Computed values

When YPtSb [F-43m] (temperature: 300) is calculated with Boltzmann equation in PBEsol, the mean κL at 300 K (BTE, PBEsol) is 5.38 W m⁻¹ K⁻¹, the lowest directional κL at 300 K from the PBEsol phonon Boltzmann transport equation is 5.38 W m⁻¹ K⁻¹, the ratio of highest to lowest directional lattice thermal conductivity at 300 K from the Boltzmann transport equation with PBEsol is 1.00, the phonon ⟨Γ/ω⟩ at 300 K (PBEsol, BTE) is 0.99 % and the coherence fraction κC/κL at 300 K (PBEsol, BTE) is 0.88 %.